Calculated properties

monoclinic Be2AuAg (P2_1, No. 4) / DFT-r2SCAN / cell volume (8 atoms): 103.1 Å³
cubic Ni4RhW (F-43m, No. 216) / DFT-r2SCAN / cell volume: 278.5 Å³ / number of formula units Z: 4 / volume per atom: 11.61 Å³